Simulation summary

[LDA] CuPt₅ in P-62m (remark: doubtful: it includes the strain energy of another functional's geometry): energy of formation = 0.0 eV/atom
[r2SCAN] Ca2LaMg3 in P4/mmm: bulk modulus = 29 GPa
[HSE06 + spin-orbit coupling] orthorhombic NiTiSi, n-type carriers: Seebeck coefficient at 600 K (doping 1e+18 per cm³) = -17 μV/K, Seebeck coefficient at 600 K (doping 1e+19 per cm³) = -18 μV/K, Seebeck coefficient at 600 K (doping 1e+20 per cm³) = -27 μV/K, Seebeck coefficient at 600 K (doping 1e+21 per cm³) = -49 μV/K
[r2SCAN] ZrSnO4 in I-4m2: lowest optical phonon at the zone centre (negative if imaginary) = 146.1 cm⁻¹, mean lattice thermal conductivity at 300 K = 19.57 W/(m K), lattice thermal conductivity across the c axis at 300 K = 23.37 W/(m K), mean lattice thermal conductivity at 300 K with a single isotope of each element = 19.91 W/(m K)
[r2SCAN] ReTiCe₂N₆ in P2₁/c: reflectance (450 nm) = 44 %, reflectance (550 nm) = 47 %, reflectance (633 nm) = 47 %, reflectance (650 nm) = 47 %
[r²SCAN+U] rutile manganese dioxide: net moment = 0.0 μB/atom
[r²SCAN+rVV10] film of Cs₂Se₃(010) (Cmc2₁) on Ba₂ZnO₃(001) (C2/c): work of separation = 0.455 J/m², shortest distance across = 2.85 Å, interface dipole = -0.747 eV
[HSE06] gallium(III) arsenide, Zn(Ga)-Hᵢ complex: binding energy (positive if they attract) (Fermi level at the valence band's top) = 0.74 eV, binding energy (positive if they attract) (Fermi level at mid-gap) = 0.74 eV, binding energy (positive if they attract) (Fermi level at the conduction band's bottom) = -0.14 eV, binding energy (positive if they attract) (between neutral defects) = 2.09 eV
[r²SCAN+rVV10] TaCsH₂Cl₈ in P-1: energy above hull = 10 meV/atom, cohesive energy = 3.51 eV/atom, density = 3.31 g/cm³, formation energy with spin-orbit coupling = -1.483 eV/atom
[r²SCAN+rVV10] film of titanium trialuminide (112) (I4/mmm) on tin niobate (100) (C2/c): shortest distance across = 2.68 Å, interface dipole = 0.20 eV
[r²SCAN+rVV10] ThBe₂B₂O₇ in Pmn2₁: density = 6.38 g/cm³, energy above competing phases = 33 meV/atom, cohesive energy = 7.04 eV/atom
[HSE06] α-tin in Fd-3m, under uniaxial strain of +1.6% in the [001] direction, other dimensions fixed: density of states within about 0.2 eV of the Fermi level = 0.010 states/eV per atom